Calculated properties

Q: What does r2SCAN+rVV10 give for Rb2ZnGeSe4 (I-42m)?
A: The bulk modulus K is 28 GPa.

Q: What does DFT (PBEsol) give for W2CrMo3 (Amm2)?
A: The bulk modulus K is 291 GPa.